r²SCAN predicts that Al in place of Si at the interface of NiSi2(110) on Si(110) (1.59×10¹⁴ per cm²) (remark: an idealized interface; this method failed its lab check) has an electron barrier of 0.31 eV and a hole barrier of 0.47 eV.
HSE06 predicts that the As<sub>Si</sub>–Sn<sub>Ge</sub> pair in zinc-blende SiGe (F-43m, #216) (an ordered alloy) (remark: As_Si–Sn_Ge(+1) can rearrange into a lower defect; Sn_Ge(0) can rearrange into a lower defect) has a binding energy (positive if they attract) (As_Si(+1) + Sn_Ge(0) → As_Si–Sn_Ge(+1)) of 0.13 eV.
r²SCAN gives Sr3Ge2O7 (I4/mmm) a mean phonon frequency (Sr) of 154 cm-1, a mean phonon frequency (Ge) of 274 cm-1 and a mean phonon frequency (O) of 407 cm-1.
r2SCAN+rVV10 gives hexagonal MgB<sub>2</sub>(10-11) on fcc Cu(111) a work of separation of 2.94 J/m², a shortest distance across of 2.12 Å and a contact potential of -1.38 eV.